CuHg2BS4 (I-4, no. 82), La incorporated on the Hg sublattice, 2c lattice site at (0, 0.5, 0.25) in reduced coordinates by HSE06 → transition level above valence band (+1/0) 1.25 eV, transition level below conduction band (+1/0) 0.00 eV
La2Ni4PdAs3 (P-4m2, no. 115) by r2SCAN → interband ε2 (0.5 eV) 50, interband ε2 (0.75 eV) 24, interband ε2 (1 eV) 21, interband ε2 (1.25 eV) 20, interband ε2 (1.5 eV) 26, interband ε2 (2 eV) 15
2H-SiC (P63mc) by r2SCAN → elastic constant (C11) 534 GPa, elastic constant (C12) 107 GPa, elastic constant (C13) 49.4 GPa, elastic constant (C33) 575 GPa, elastic constant (C44) 165 GPa
Sr3NdO4 (Pm-3m) by r2SCAN → formation energy -2.92 eV/atom
RbBiF4 (Ama2, no. 40), (010) facet by r2SCAN → surface ionization energy 6.70 eV
Tl3CaNi2F9 (P-3m1) by r2SCAN+U shifted to the HSE06 gap → onset of direct absorption at 1 per μm 5.24 eV, theoretical onset above band gap 0.15 eV, onset of direct absorption at 10 per μm 5.42 eV, direct absorption at 589 nm 0.00 per μm, efficiency of an ideal solar cell 0.5 μm thick by direct absorption 0.0 %
Y2ZnSe4 (Fd-3m, no. 227), Zn on the Se site by DD-RSH-CAM → transition level above valence band (+2/+1) 1.37 eV, transition level below conduction band (+2/+1) 0.06 eV, transition level above valence band (+1/0) 1.42 eV, transition level below conduction band (+1/0) 0.01 eV
chalcopyrite GaAs0.5P0.5, vacancy on the P sublattice by r2SCAN with HSE06 band edges (remark: further charges may be stable) → zero phonon line (electron capture at charge +1) 1.16 eV, relaxation energy (electron capture at charge +1) 0.37 eV, mean phonon energy (electron capture at charge +1) 16 meV, lower bound on the Huang Rhys factor (electron capture at charge +1) 22.8, classical barrier to nonradiative capture (electron capture at charge +1) 0.42 eV, emission peak if radiative (electron capture at charge +1) 0.79 eV
Ba6BiP3 (P2_1/m, no. 11) by r2SCAN+rVV10 shifted to the HSE06 gap → theoretical onset above band gap 0.04 eV, onset of direct absorption at 10 per μm 2.00 eV, direct absorption at 589 nm 12 per μm, efficiency of an ideal solar cell 0.5 μm thick by direct absorption 27.9 %
AgMn3Cr8S16 (R3m, no. 160) by r2SCAN → electrons per atom (filled shells, S 3p) 4.8, band centre from the Fermi level (filled shells, S 3p) -3.26 eV
Nb2O5(110) (B-type pentoxide structure) with an Ir(001) overlayer by r2SCAN+rVV10 → spacing 2.03 Å
Ba2Pd2Zn3 (C2/m, no. 12) by r2SCAN → quadrupole coupling size (Pd) 202 MHz, highest NQR line (Pd) 56.6 MHz
Cs2GeOS2 (C2/m, no. 12) by r2SCAN+rVV10 → mean Bader basin volume (Cs) 38.7 Å³, mean Bader basin volume (Ge) 11.4 Å³, mean Bader basin volume (O) 19.1 Å³, mean Bader basin volume (S) 37.1 Å³
CdSe (Pmmn, no. 59), (100) facet, 4.3 Å thick by r2SCAN → theoretical smallest direct gap 2.347 eV; vs experiment: bulk CdSe (P63mc): band gap = 1.7 eV (bulk)
BaZrSi2O7 (P2_1/c, no. 14), T = 300 K by r2SCAN → cubic forces at classical thermal displacements percent of harmonic 14, four phonon percent of heat carrying phonons scattering 7, tunnelling percent of conductivity 12
BaMg2Sb2 (I4/mmm, no. 139) by r2SCAN+rVV10 → vibrational free energy (50 K) 25 meV/atom, vibrational free energy (100 K) 19 meV/atom, vibrational free energy (200 K) -7 meV/atom, vibrational free energy (298 K) -43 meV/atom, vibrational free energy (600 K) -199 meV/atom, vibrational free energy (1000 K) -464 meV/atom
Mg8PdBi2 (C2/m, no. 12) by r2SCAN → colour CIELAB (L*) 81, colour CIELAB (a*) -1, colour CIELAB (b*) -4, colour CIELAB (C*) 4
ordered Ga0.5Al0.5Sb (Pmn2_1, no. 31), (100) facet, 4.3 Å thick by LAK → surface electron affinity 3.68 eV
ordered W0.5Mo0.5O2 (P-1, no. 2) by HSE06 → free path beyond which half of the heat is carried at 300 K by the Boltzmann equation in HSE06 97.1 nm, share of the heat-carrying phonons' scattering that is by four-phonon collisions at 300 K by the Boltzmann equation in HSE06 2.1 %
Ni2PdTe3 (P2_1/m, no. 11) by r2SCAN+rVV10 → electrons per atom (filled shells, Ni 3d) 8.9, band centre from the Fermi level (filled shells, Ni 3d) -2.08 eV, electrons per atom (filled shells, Pd 4d) 9.2, band centre from the Fermi level (filled shells, Pd 4d) -3.40 eV, electrons per atom (filled shells, Te 5s) 1.9, band centre from the Fermi level (filled shells, Te 5s) -11.86 eV
Zr2Ta2AlC3 (P3m1, no. 156), neutral Al on the Ta site (site 4 of 4), 48 atoms per supercell by PBEsol → density of states within about 0.4 eV of the Fermi level 0.370 states/eV per atom
amorphous Zr64Pb36 oxide by r2SCAN+rVV10 (remark: a learned potential made the glass) → density 6.446 g/cm³, Young's modulus 70.575 GPa, mean coordination of the cations 5.693, mean bond length 2.216 Å, formation energy -2.965 eV/atom
MgV4S8 (P-1, no. 2) by r2SCAN → electrons per atom (filled shells, V 3d) 3.7, band centre from the valence band top (filled shells, V 3d) -2.52 eV, electrons per atom (filled shells, S 3p) 4.7, band centre from the valence band top (filled shells, S 3p) -3.35 eV
CdS(100) [F-43m]/CdSnP2(100) [I-42d] heterostructure, lattice match 2 by HSE06 (remark: not checked against measurements) → valence offset (film less substrate) -0.69 eV, conduction offset (film less substrate) 0.21 eV